Simulation summary

According to r²SCAN, Fe2PtGa3 (space group P4/mmm) (remark: doubtful: it relaxed to a cell whose proportions differ from the given one's by over 8%) has a unit-cell volume (Z = 1) of 80.85 Å³.